Calculated properties

Calculations on Sc2MnB6 (Pbam) with r²SCAN yield a volume of the conventional unit cell of 328.7 Å³ and a number of atoms in the cell of 36.
With CHGNet 0.3.0+D3(BJ) (machine-learned potential), we obtain for C6H8N2O2 (P21/c) a volume of the conventional unit cell of 292.7 Å³ and a number of formula units Z of 2.